Q: What does r²SCAN give for Tb4Ga13 (Im-3m) (elements: metals)?
A: The energy cost of the most favourable interchange of two atoms of different species is 2.70 eV.

Task: estimate the r²SCAN with HSE06 band edges result for a Zn-site vacancy in ordered Cd0.75Zn0.25S (P-43m) (in the growth that favours it most) (remark: further charges may be stable).
Answer: formation energy at the VBM for charge state +4 1.03 eV, formation energy at the VBM for charge state +3 1.20 eV, formation energy at the VBM for charge state +2 1.20 eV, formation energy at the VBM for charge state 0 2.71 eV, formation energy at the VBM for charge state -1 3.35 eV and formation energy at the VBM for charge state -2 4.51 eV

Q: What does r²SCAN give for MgNi3Sn3 (R-3)?
A: The ħω_p is 4.40 eV, the RMS Fermi velocity is 6.33 ×10⁵ m/s, the resistivity–mean free path product (ρλ) is 17.0 ×10⁻¹⁶ Ω m², the minimum plasma frequency is 4.30 eV, the maximum plasma frequency is 4.58 eV and the ρ0λ along the best axis is 14.3 ×10⁻¹⁶ Ω m².

Task: estimate the r²SCAN with spin–orbit coupling result for BaMg5Sb4 (P-3m1) (remark: The undoped crystal's own electrons and holes change the coefficient by 10 μV/K or more up to 10¹⁸ per cm³ at 600 K and up to 10¹⁹ at 900 K, and the second set's often at heavier doping and lower temperature too. Those values, of which some even have their sign reversed, hang on the gap, and on giving electrons and holes the same relaxation time. r2SCAN usually makes a gap too narrow. HSE06 gives these bands a gap of 0.65 eV).
Answer: a-axis electrical conductivity per relaxation time σ/τ of the undoped material at room temperature 1.7e-05 ×10¹⁸ per Ω m s, a-axis electrical conductivity per relaxation time σ/τ of the undoped material at 600 K 0.017 ×10¹⁸ per Ω m s, a-axis electrical conductivity per relaxation time σ/τ of the undoped material at 900 K 0.23 ×10¹⁸ per Ω m s, ratio of c-axis electrical conductivity to relaxation time at room temperature without doping 2.4e-05 ×10¹⁸ per Ω m s, ratio of c-axis electrical conductivity to relaxation time at 600 K without doping 0.018 ×10¹⁸ per Ω m s and ratio of c-axis electrical conductivity to relaxation time at 900 K without doping 0.19 ×10¹⁸ per Ω m s

Task: estimate the r²SCAN+rVV10 result for Ba2MnTe3 (Pnma).
Answer: Te rms displacement from equilibrium along a, ⟨u_a²⟩^(1/2), at 298 K 0.116 Å, rms displacement of Te along the b axis at 298 K 0.112 Å and Te c-axis RMS displacement at 298 K 0.114 Å

Q: What does r²SCAN with HSE06 band edges give for P replacing S in zinc blende ZnS (F-43m)?
A: The unpaired electron count at charge +2 is 1, the unpaired electron count at charge +1 is 0.00, the unpaired electron count at charge 0 is 1 and the unpaired electron count at charge -1 is 0.00.

Task: estimate the revPBE+D3 result for 2H-MoSe2.
Answer: a 3.252 Å and length of lattice vector c 12.400 Å
In the lab, it shows a = 3.288, c = 12.92 Å (2H).

Task: estimate the PBE0 result for orthorhombic KCN (Pmmn) (remark: in the model cell's axes, which needn't be the real crystal's).
Answer: C11 26.2 GPa, C12 4.4 GPa, C13 17.0 GPa, C33 37.4 GPa, C44 2.2 GPa and C66 4.9 GPa